DFT results

SevenNet-0+D3(BJ) (machine-learned potential) run on θ-Al2O3 [C2/m] finished: conventional cell volume (20 atoms) = 189.1 Å³
PET-MAD-S 1.6 (machine-learned potential) run on AuGaS2 [C2/m] finished: conventional cell volume = 145.5 Å³, number of formula units Z = 2